Simulation summary

DFT-r2SCAN gives InBa<sub>3</sub>Si [#12] an electrons per atom (filled shells, Si 3p) of 3.6 and a band centre from the Fermi level (filled shells, Si 3p) of -2.16 eV.
DFT-r2SCAN predicts that Sr<sub>2</sub>Pd<sub>4</sub>GeBi<sub>3</sub> [#115] has an electrons per atom (filled shells, Bi 6s) of 1.7, a band centre from the Fermi level (filled shells, Bi 6s) of -11.35 eV, an electrons per atom (filled shells, Bi 6p) of 3.6 and a band centre from the Fermi level (filled shells, Bi 6p) of -3.05 eV.
DFT-r2SCAN predicts that NiLaN<sub>3</sub> [#12] has an electrons per atom (filled shells, La 5d) of 1.5, a band centre from the valence band top (filled shells, La 5d) of -2.97 eV, an electrons per atom (filled shells, La 4f) of 0.2, a band centre from the valence band top (filled shells, La 4f) of -2.35 eV, an electrons per atom (filled shells, Ni 3d) of 8.5 and a band centre from the valence band top (filled shells, Ni 3d) of -2.25 eV.
DFT-r2SCAN gives YSc<sub>3</sub>B<sub>4</sub>O<sub>12</sub> [#2] an electrons per atom (filled shells, O 2p) of 4.9 and a band centre from the valence band top (filled shells, O 2p) of -2.57 eV.